| Formula | Functional | Energy relative to the hcp structure [meV/atom] |
|---|---|---|
| face-centered cubic zirconium | EAM (force field) | 54.31 |